Within r2SCAN, tetragonal TbMn2Si2 (space group I4/mmm) is found to have an isobaric heat capacity at 300 K of 116.0 J/(mol K), a gravimetric heat capacity (T = 300 K) of 0.357 J/g·K and an electronic contribution to the heat capacity of 2.0 J/(mol K).